Computed values

hybrid DFT (HSE06) gives the lithium magnesium tin telluride Li₂MgSnTe₄ (space group P2/m, monoclinic) a unit cell volume (8 atoms) of 211.0 Å³ and a volume per atom of 26.38 Å³.
r2SCAN+rVV10 predicts that alpha-MnSe (space group Fm-3m) has a volume of the conventional unit cell (Z = 4) of 157.1 Å³ and a volume per atom of 19.64 Å³.
DFT (r2SCAN) gives CuPt-ordered Ga₀.₅Al₀.₅As a unit cell volume (hexagonal axes) of 273.4 Å³ and a number of atoms in the cell of 12.
DFT (r2SCAN) gives the barium zirconium nitride BaZrN₂ (space group P4/nmm, tetragonal) a unit cell volume of 146.1 Å³ and a number of formula units Z of 2.
PET-MAD-S 1.6 (machine-learned potential) predicts that Ta₃Pd₂ intermetallic (space group I4/mmm, tetragonal) has a unit cell volume (10 atoms) of 167.3 Å³.
r2SCAN+rVV10 predicts that rock-salt lanthanum monosulfide has a unit cell volume (Z = 4) of 201.8 Å³ and a volume per atom of 25.23 Å³.
DFT (r2SCAN) predicts that Ga₂Ir₂Ru₂CsAs₂ (space group P-4m2, tetragonal) has a unit-cell volume of 176.1 Å³ and a number of atoms in the cell of 9.
DFT (r2SCAN) predicts that CdLi₂SiTe₄ (space group I-42m, tetragonal) has a unit cell volume (Z = 2) of 489.4 Å³ and a volume per atom of 30.59 Å³.
DFT-PBE gives the cesium thallium chloride CsTlCl₂ (space group P-3m1, trigonal) a unit cell volume of 156.9 Å³, a number of atoms in the cell of 4 and a volume per atom of 39.22 Å³.
optB88-vdW predicts that Mo₂RhCo intermetallic (space group Pmmm, orthorhombic) has a unit cell volume (Z = 1) of 55.47 Å³ and a volume per atom of 13.87 Å³.
DFT-PBEsol predicts that LaIn₂Al₂ intermetallic (space group I4/mmm, tetragonal) has a unit-cell volume (10 atoms) of 236.6 Å³ and a volume per atom of 23.66 Å³.
PET-MAD-S 1.6 (machine-learned potential) predicts that the platinum gold aluminum arsenide Pt₁₀AuAlAs₂ (space group Pmmm, orthorhombic) has a cell volume (Z = 1) of 223.7 Å³.
DFT (r2SCAN) predicts that the scandium antimonide Sc₃Sb (space group Pmmn, orthorhombic) has a unit-cell volume (8 atoms) of 179.7 Å³.
PET-OMAD-S (machine-learned potential) gives ordered HfNiSn₀.₇₅Ge₀.₂₅ (space group P-43m, cubic) a unit cell volume of 214.1 Å³ and a number of atoms in the cell of 12.
r2SCAN+rVV10 gives the potassium thallium cerium sulfide K₃TlCe₃S₈ (space group R-3m, rhombohedral) a volume of the conventional unit cell (hexagonal axes) of 1279 Å³ and a number of atoms in the cell of 45.
DFT (r2SCAN) predicts that Sr₃Au₈Sn₃ intermetallic (space group Immm, orthorhombic) has a unit cell volume of 663.0 Å³ and a number of formula units Z of 2.
EAM (force field) gives TiNi2Pt (space group P4/mmm) (remark: doubtful: it relaxed to a cell whose proportions differ from the given one's by over 8%) a unit cell volume of 52.65 Å³ and a number of formula units Z of 1.
DFT (LDA) gives HoIr intermetallic (space group Pm-3m, cubic) a volume of the unit cell (Z = 1) of 36.92 Å³.
DFT (r2SCAN) predicts that the cobalt tantalum silicide Co₂TaSi₂ (space group Fmmm, orthorhombic) has a volume of the unit cell of 248.9 Å³, a number of atoms in the cell of 20 and a volume per atom of 12.45 Å³.
HSEsol+SOC gives WPt₂Ni intermetallic (space group Pmmm, orthorhombic) a unit cell volume of 54.76 Å³ and a number of atoms in the cell of 4.
PET-OMAD-S (machine-learned potential) gives rhombohedral antimony (space group R-3m, rhombohedral) a unit cell volume (hexagonal axes) of 178.6 Å³, a number of atoms in the cell of 6 and a volume per atom of 29.77 Å³.
DFT (r2SCAN) predicts that orthorhombic antiperovskite Sr₃SiO has a cell volume V (Z = 4) of 515.6 Å³.
TM predicts that HfZrN (space group P3m1) has a unit cell volume (3 atoms) of 47.31 Å³.
DFT-PBE predicts that Pb₄MgSSe₄ (space group I4mm, tetragonal) has a unit cell volume (20 atoms) of 561.2 Å³.